DFT results

CdRb2Br4 [#139], using the Rb2CrBr4 cell parameters | DFT-PBEsol | calculated band gap E_g 2.23 eV
MnNiCsCl6 [#5] | r2SCAN+U+rVV10 | minimum Mn–Cl interatomic distance 2.32 Å | minimum Ni–Cl interatomic distance 2.35 Å | minimum Cs–Cl interatomic distance 3.41 Å
beta-Si3N4, Ge-Al pair (Ge_Si–Al_Si) | DFT-HSE06 (remark: Al_Si–Ge_Si(-3) has rearranged away from the named sites; some electrons of Al_Si–Ge_Si(-3) may be the host's own) | association energy ((Al_Si–Ge_Si)³⁻ from Al_Si⁻ + Ge_Si²⁻, > 0 is attractive) -0.67 eV
PdNbZr [#129] | DFT-r2SCAN | ε_1 at 633 nm -0.63 | Im(ε) at 633 nm 25
SnCr2Na2Se6 [#12] | DFT-r2SCAN | electron effective mass along a direction 4° from [100] 0.88 m0 | electron m* (∥ b) 1.1 m0 | electron m* at 4° relative to the a–b plane normal 4.7 m0
AgIn5S8 [F-43m] | DFT-r2SCAN | formation enthalpy -0.72 eV atom⁻¹
SnCuAuMg [#216] | DFT-HSE06 | formation enthalpy -0.18 eV atom⁻¹
Cu2CdSiSe2Te2 [Fmm2] | DFT (LDA) | min. optical phonon freq. at Γ (imag. as negative) 42.22 cm⁻¹